Computed values

At the r²SCAN level, the (011) facet of CsHSi2O5 (space group Pnma, No. 62) (half a plane of H termination above O) shows an occupied surface-state energy relative to the VBM of 1.21 eV, a depth of empty surface states below the conduction band minimum of 0.18 eV and a half the trace of the surface stress tensor (tensile positive) of 0.3 N/m.